Simulation summary

TASK gives Pb4Zr3O10 [I4/mmm] a strong optical absorption onset E_onset at 10 μm⁻¹ of 3.827 eV, a reflectivity at 589 nm of 16.25 %, a real part of the complex refractive index at 589 nm of 2.350, an extinction coefficient k at 589 nm of 0.000, a real part of the complex refractive index at 193 nm of 2.550 and an extinction coefficient k at 193 nm of 1.319.